Compound & Space group & observed & Method & Isotropic modulus of rigidity [GPa] & E_iso [GPa] & Effective isotropic Poisson ratio & Elastic stiffness c11 [GPa] & Elastic stiffness c12 [GPa] & Elastic stiffness c13 [GPa] \\
\hline
BaB6 & Pm-3m & Young's modulus 385 GPa (CaB6 type) & vdW-DF2 & 125 & 289 & 0.153 & 354 & 31.3 & 31.3 \\